orthorhombic LaVTcB$_6$ (Imm2) was studied in DFT (r2SCAN), where its cell volume V (18 atoms) equals 183.2 Å³ and its volume per atom equals 10.18 Å³.
Within DFT (r2SCAN), tetragonal Sr$_2$CuInO$_3$S (P4/nmm) is found to have a unit cell volume of 259.7 Å³ and a number of atoms in the cell of 16.
Ba4H4ICl3 (I4mm) was studied in DFT (PBEsol), where its unit cell volume (Z = 2) equals 568.7 Å³.
Within r2SCAN+rVV10, trigonal HfBF (P$\bar{3}$m1) is found to have a unit cell volume of 69.48 Å³ and a number of formula units Z of 2.
cubic Pb$_2$SnTiO$_6$ (Fm$\bar{3}$m) was studied in DFT (PBEsol), where its cell volume (Z = 4) equals 511.0 Å³ and its volume per atom equals 12.78 Å³.
Within HSE06+D3(BJ), trigonal TiSn$_3$S$_6$Te$_2$ (P3m1) is found to have a conventional cell volume of 272.6 Å³ and a number of formula units Z of 1.
trigonal Cs$_2$Pd$_6$B$_3$ (P$\bar{3}$) was studied in DFT (r2SCAN), where its unit-cell volume equals 325.3 Å³ and its number of atoms in the cell equals 11.
hexagonal Hf$_6$NiAl$_2$ (P$\bar{6}$2m) was studied in DFT (r2SCAN), where its unit cell volume equals 175.2 Å³ and its number of atoms in the cell equals 9.